isotropic Eliashberg theory in PBEsol gives SbSeS (P3m1) a superconducting Tc within the isotropic approximation to Eliashberg theory of 10.2 K.

isotropic Eliashberg theory in PBEsol gives the tantalum cadmium lead antimonide TaCdPbSb (#129) a superconducting Tc within the isotropic approximation to Eliashberg theory of 1.6 K.